Simulation summary

Compound  Symmetry  Theory  Result
CeCu₂Si₂  I4/mmm  DFT-r2SCAN  cell volume 161.3 Å³; number of formula units Z 2
α-copper indium diselenide  -  r²SCAN+rVV10  volume of the unit cell (Z = 4) 387.2 Å³